Calculated properties

1. BaMn2O(PO4)2 (C2), temperature: 300: Boltzmann equation in the hybrid HSE06 mean width of the phonons, as a share of their frequency, at 300 K by the Boltzmann equation in HSE06 2.08 %, share of the lattice thermal conductivity that is tunnelling between modes at 300 K by the Boltzmann equation in HSE06 8.93 %